Calculated properties

compound; symmetry; case; method; remark; result
Mo6InSi; P4/mmm, no. 123; keeping the Mo6AlSi lattice; MS0; -; electronic density of states near the Fermi level (within about 0.2 eV) 0.744 states/eV per atom
Ag6InSn; Cmme, no. 67; superlattice, 2/2 stacking; r2SCAN; -; electronic density of states near the Fermi level (within about 0.4 eV) 0.251 states/eV per atom
Mg3TeO6; R-3, no. 148; -; r²SCAN+rVV10; -; "r2SCAN+rVV10 work of adhesion Wad with Ag(111) 1.40 J/m2; Ag(111) interface energy σ_int from r2SCAN+rVV10 1.65 J/m2; adhesion-to-cohesion ratio for contact with silver (111) at the r²SCAN-rVV10 level 0.60"
K3Ba2NpO6; C2/m, no. 12; -; r2SCAN; -; "electron effective mass at 5° from the normal to the bc plane 6.0 m0; electron effective mass me* at 5° from c 17 m0; me*[010] 20 m0"
Sc3PtAg2; P4/mmm; -; r2SCAN; -; "avg. Bader vol. (Sc) 11.4 Å3; avg. Bader vol. (Pt) 27.4 Å3; avg. Bader vol. (Ag) 26.7 Å3"
La3Ni; P2_1/m, no. 11; -; r2SCAN; -; "plasma energy ħω_p 2.75 eV; root-mean-square Fermi velocity 2.81 ×10⁵ m/s; product of electrical resistivity ρ and carrier mean free path λ 19.5 ×10⁻¹⁶ Ω m²; lowest Drude plasma frequency 2.33 eV; max. plasma freq. 3.40 eV; resistivity–mean free path product along the best axis 13.6 ×10⁻¹⁶ Ω m²"
BaRh2In2; I4/mmm, no. 139; -; r2SCAN; -; "avg. Bader vol. (Ba) 26.6 Å3; avg. Bader vol. (Rh) 23.8 Å3; avg. Bader vol. (In) 23.0 Å3"
Na3HClF; C2/m; -; r2SCAN; doubtful: the cell and its end members may not have kept one structure; mixing energy relative to Na3HF2 and Na3HCl2 in the P-3m1 structure 58.44 meV/atom
Sc5Ni2Al3; Cmcm, no. 63; -; r2SCAN; -; heat of formation -0.44 eV atom⁻¹
WMnO4; Cmcm; -; r2SCAN; not the ground state; total magnetic moment per atom 0.83 μB/atom
Sc6FeCu5; Immm, no. 71; gap: HSE06, wavelength: 193, period: 50, width: 15, height: 150; Meep, on r²SCAN; -; "wire-grid polarisation extinction ratio for 193 nm light 36.4 dB; TM transmittance of the wire-grid polarizer at 193 nm 48 %"
Ba3UN4; Fmm2, no. 42; -; r2SCAN; -; "mh* along b 0.39 m0; mh* along a 1.3 m0; hole effective mass along the c axis 2.9 m0"
monoclinic HfO2; P21/c; La on Hf's site next to Mg on Hf's site; PBE0; "the host may rearrange around La_Hf–Mg_Hf(+2); the host may rearrange around La_Hf–Mg_Hf(0)"; (+2/0) charge transition level above the VBM 0.54 eV
Ta2Co; I4/mcm, no. 140; -; r2SCAN; -; "single-axis rms displacement u_rms (Ta, 0 K) 0.029 Å; single-axis rms displacement u_rms (Co, 0 K) 0.038 Å"
Ru(0001)/HfO2(210) (polar orthorhombic hafnia type); -; -; r²SCAN+rVV10; this method failed a lab check: a work of adhesion's change between two substrates; "interfacial cleavage energy 1.65 J/m2; work of adhesion (capped at twice the metal surface energy) 1.65 J/m2; contact angle θ 119 °"
Cmcm TiSi2(010) on Pm-3m SmRh(100); -; -; r²SCAN+rVV10; -; "work of separation (WoS) 5.17 J/m2; shortest interfacial contact distance 2.37 Å; contact potential difference (CPD) 1.11 eV"